Calculated properties

## NaSeO4 in P-1, no. 2
DFT (PBEsol) results
unit cell volume (Z = 2): 172.8 Å³

## β-beryllia
r2SCAN meta-GGA results
unit cell volume: 57.12 Å³
number of formula units Z: 4

## Ne (neon) in Fm-3m, no. 225
rVV10 results
remark: doubtful: two programs disagree under rVV10
conventional cell volume: 72.43 Å³
number of atoms in the cell: 4
volume per atom: 18.11 Å³

## CsKPdCl4 in Pmmm
r2SCAN meta-GGA results
cell volume V: 233.9 Å³
number of atoms in the cell: 7

## 2H-tungsten telluride
r²SCAN+rVV10 results
conventional cell volume: 155.0 Å³
number of atoms in the cell: 6
volume per atom: 25.84 Å³

## Ca-Ni-Ga compound CaNi2Ga in Fm-3m, no. 225
r2SCAN meta-GGA results
cell volume V: 240.5 Å³
number of atoms in the cell: 16

## Ba6Sr21O26 (barium strontium oxide) in I4mm, no. 107
r2SCAN meta-GGA results
cell volume V: 1975 Å³
number of atoms in the cell: 106

## Ba2ZnAl in R3m
HISS results
volume of the conventional unit cell (hexagonal axes): 512.8 Å³
number of formula units Z: 3

## L12 Pt3Cr
HSEsol results
cell volume V (4 atoms): 57.63 Å³
volume per atom: 14.41 Å³

## Ba-Sr-Pt-Pb compound BaSrPt2Pb6 in Amm2, no. 38
HSE06 hybrid DFT results
cell volume V (20 atoms): 590.6 Å³

## ordered AlAs0.75Sb0.25 in Amm2, no. 38
DFT (PBEsol) results
remark: doubtful
unit cell volume: 391.3 Å³
number of atoms in the cell: 16

## ZrTiN2 (zirconium titanium nitride) in C2, no. 5
PET-MAD-S 1.6 (machine-learned potential) results
conventional cell volume: 349.6 Å³
number of formula units Z: 8

## ScNbSe4 (scandium niobium selenide) in C2/m, no. 12
r²SCAN+rVV10 results
unit cell volume: 554.4 Å³
number of formula units Z: 4
volume per atom: 23.10 Å³

## Ba2LuWO6 (barium lutetium tungsten oxide) in R-3m, no. 166
r²SCAN+U results
unit cell volume (hexagonal axes, Z = 3): 436.5 Å³

## Ga3O in P6322
r2SCAN meta-GGA results
cell volume V (Z = 2): 123.4 Å³

## Mg-Cd-Ir compound MgCd2Ir9 in Imm2, no. 44
HSE12 results
volume of the unit cell: 351.4 Å³
number of formula units Z: 2

## Au-In-Sn compound AuInSn in R3m, no. 160
MS-PBEl results
unit cell volume (hexagonal axes, Z = 3): 215.5 Å³
volume per atom: 23.94 Å³

## Ti3InN (titanium indium nitride) in Pmmm, no. 47
WC results
volume of the conventional unit cell (5 atoms): 74.23 Å³
volume per atom: 14.85 Å³

## SrPdS2 in P4/mbm
r2SCAN meta-GGA results
cell volume (8 atoms): 169.4 Å³

## Mg2ZnO3 (magnesium zinc oxide) in P-3m1, no. 164
r2SCAN meta-GGA results
unit cell volume (Z = 1): 56.61 Å³

## ZrThN2I2 in Pmmn, no. 59
r²SCAN+rVV10 results
unit cell volume (Z = 2): 304.4 Å³
volume per atom: 25.37 Å³

## Ga2In3P3As2 in R3m, no. 160
PET-OMat-S (machine-learned potential) results
unit cell volume (hexagonal axes): 762.1 Å³
number of atoms in the cell: 30

## fluorite-type stannic oxide in Fm-3m, no. 225
TPSS results
cell volume (12 atoms): 132.3 Å³

## Ag-Cu compound Ag3Cu in P4/nmm, no. 129
EAM (force field) results
cell volume (Z = 2): 125.9 Å³